## AlBAs₂ (R3m)
PBE+D3 results
unit cell volume (hexagonal axes, Z = 3): 222.1 Å³

## CdHgZn2S4 (P3m1)
PET-OMat-S (machine-learned potential) results
unit cell volume (8 atoms): 186.1 Å³

## MgScInGa (Pmmm)
AM05 results
unit cell volume (4 atoms): 78.08 Å³
volume per atom: 19.52 Å³

## Mg6PdTe35O78 (P1)
r²SCAN results
unit cell volume: 1721 Å³
number of atoms in the cell: 120
volume per atom: 14.34 Å³

## Ga₅Ca₂Ge (Cmcm)
r²SCAN results
unit cell volume (32 atoms): 664.0 Å³

## Mn2CoNiGe2 (P-6m2)
r²SCAN results
unit cell volume: 76.92 Å³
number of atoms in the cell: 6

## SnP (I4mm)
PET-OMAD-S (machine-learned potential) results
unit cell volume: 86.34 Å³
number of formula units Z: 2

## CH₇N₃O₃ (P2₁/c)
rVV10 results
unit cell volume (56 atoms): 462.5 Å³
volume per atom: 8.260 Å³